Computed values

At the r2SCAN level, TlCuF5 in #15 shows a dNN(Cu–F) of 1.90 Å and a dNN(Tl–F) of 2.03 Å.